{"formula": "arsenic sulfoiodide", "sg": "#62", "xc": "rev-vdW-DF2", "volume of the conventional unit cell (Z = 4) [Å³]": 324.7}
{"formula": "Gd2S3-type Sc2O3", "sg": "Pnma", "xc": "HISS", "volume of the conventional unit cell [Å³]": 204.8, "number of atoms in the cell": 20}
{"formula": "Ba2BiTaO6", "sg": "#87", "xc": "LDA", "volume of the conventional unit cell (Z = 2) [Å³]": 305.9}
{"formula": "TaPtAl", "sg": "#216", "xc": "r2SCAN", "volume of the conventional unit cell [Å³]": 219.8, "number of atoms in the cell": 12}